MgSnTe₂ in R3̄m, No. 166
functional: HSE06 + spin-orbit coupling
Seebeck coefficient Sa of the undoped material at 300 K: -77 uV/K
Seebeck coefficient Sa of the undoped material at 600 K: -92 uV/K
Seebeck coefficient Sa of the undoped material at 900 K: -95 uV/K
intrinsic c-axis thermopower at 300 K: -67 uV/K
intrinsic c-axis thermopower at 600 K: -112 uV/K
intrinsic c-axis thermopower at 900 K: -137 uV/K

K₄CuAuSb₂ in C2/m, No. 12
functional: r²SCAN+rVV10
average atomic basin volume of potassium from Bader analysis: 23.7 Å^3
average atomic basin volume of copper from Bader analysis: 26.7 Å^3
average atomic basin volume of gold from Bader analysis: 37.5 Å^3
average atomic basin volume of antimony from Bader analysis: 48.7 Å^3

ScCuSnSe₂Te in Cmcm, No. 63, tin-site indium (InSn), 1 in 6
functional: r²SCAN
substitution energy: -0.3 eV

film of bct indium(101) on tetragonal AlInP₂(100) [zincblende (110)]
functional: r²SCAN+rVV10
d_min (film–substrate): 2.56 Å
interface dipole (ID): -0.851 eV